DFT results

Crystal; Symmetry; Case; Method; Result
NaHoIn6; P4/mmm; -; a learned potential, at 300 K with vibrations, on a structure that the potential relaxed and DFT didn't; volume at 300 K with vibrations by a learned potential 24.51 Å³ per atom
cubic As₄Th₃; I4̄3d, No. 220; temperature: 600, bands: hse06, carriers: holes, doping: 19; r2SCAN's bands fitted to HSE06's (with spin-orbit coupling); band gap of the bands used, in HSE06 with spin-orbit coupling 0.44 eV